[r2SCAN+rVV10] Zr2Co in I4/mcm: unit-cell volume = 220.9 Å³, number of formula units Z = 4
[r2SCAN] RbBaHf6N9 in C2: cell volume (Z = 6) = 1523 Å³
[PW91] zinc-blende boron arsenide: unit cell volume = 111.9 Å³, number of atoms in the cell = 8
[r2SCAN] Ni6PdPt3 in P21/m, #11: volume of the unit cell = 254.0 Å³, number of formula units Z = 2
[PBEsol] SrCaZrRuO6 in I-4, #82: volume of the conventional unit cell (20 atoms) = 248.7 Å³
[r2SCAN] rutile tin dioxide in P42/mnm, #136: conventional cell volume = 72.54 Å³, number of atoms in the cell = 6
[PBE] BaCaTi2O6 in Cmcm: volume of the unit cell = 493.7 Å³, number of atoms in the cell = 40
[PBEsol] NaTlSe2S in Cm, #8: cell volume (10 atoms) = 264.3 Å³
[r2SCAN] ilmenite (iron(II) titanate): volume of the conventional unit cell (hexagonal axes) = 308.9 Å³, number of atoms in the cell = 30, volume per atom = 10.30 Å³
[r2SCAN+rVV10] HgBe7Te8 in C2: unit cell volume = 761.3 Å³, number of formula units Z = 2
[HSE06] La2CuAuIn6 in Amm2: volume of the conventional unit cell (20 atoms) = 495.6 Å³
[CHGNet 0.3.0 (machine-learned potential)] TaMo4 in I4/m, #87: unit cell volume = 162.8 Å³, number of atoms in the cell = 10, volume per atom = 16.28 Å³
[SevenNet-l3i5 (machine-learned potential)] TaNbRu in Fmmm: unit cell volume (Z = 8) = 424.9 Å³, volume per atom = 17.70 Å³
[r2SCAN+U] K2Pu2Cl7 in Cmmm, #65: unit-cell volume (22 atoms) = 689.3 Å³, volume per atom = 31.33 Å³
[r2SCAN] V3SiC in Cmcm, #63: cell volume V = 229.0 Å³, number of formula units Z = 4, volume per atom = 11.45 Å³
[r2SCAN] InGaP2 in P-4m2, #115: volume of the unit cell = 183.1 Å³, number of formula units Z = 2
[r2SCAN+rVV10] NiCuIn3 in P3m1, #156: cell volume (Z = 1) = 89.85 Å³
[r2SCAN] ZrVGe in P4/nmm: conventional cell volume = 101.1 Å³, number of formula units Z = 2, volume per atom = 16.85 Å³
[WC] AuInSn2 in P-3m1: unit-cell volume = 104.1 Å³, number of atoms in the cell = 4
[r2SCAN] SrMgSi in Pnma, #62: unit-cell volume (Z = 4) = 303.4 Å³, volume per atom = 25.28 Å³
[rev-vdW-DF2] Sr4CaZn in P4/mmm, #123: unit cell volume = 252.8 Å³, number of atoms in the cell = 6
[rev-vdW-DF2] MgSn2ZnO4 in P4mm, #99: unit cell volume = 141.0 Å³, number of formula units Z = 1
[r2SCAN] HfPdGe in Pnma, #62: cell volume = 201.1 Å³, number of formula units Z = 4
[r2SCAN] aluminium vanadate in I41/a, #88: unit cell volume (24 atoms) = 285.8 Å³, volume per atom = 11.91 Å³